Computed values

CdCoOS [P4/nmm] by DFT (r2SCAN) => DOS within ~0.2 eV of EF 0.274 states/eV per atom, near-EF spin polarization -5.52 %, max. atomic spin moment ms 2.358 μ_B
VPd₆Au₂ [C2/m], strained +4.5% in shear between [001] and [010] by DFT (PBEsol) => DOS within ~0.2 eV of EF 0.985 states/eV per atom, near-EF spin polarization 28.80 %, max. atomic spin moment ms 0.707 μ_B, total energy per atom referenced to zero strain 9.046 meV per atom, shear component of the stress tensor 4.336 GPa
HgNi [Pm-3m], -2.25% biaxial strain parallel to (001), zero out-of-plane strain by hybrid DFT (HSE06) => DOS within ~0.2 eV of EF 0.379 states/eV per atom, Fermi velocity averaged over the Fermi surface 9.063 10⁵ m/s, total energy per atom referenced to zero strain 13.25 meV per atom, average in-plane stress (tensile positive) -6.792 GPa
MoPd₃ [Pmmn] by DFT (r2SCAN) => DOS within ~0.2 eV of EF 0.682 states/eV per atom, arithmetic mean of the Voigt and Reuss shear moduli 82.03 GPa, polycrystalline Young's modulus (Hill) 219.8 GPa, νH 0.340, aggregate compressional wave velocity VP 5.392 km/s, vt (polycrystal) 2.655 km/s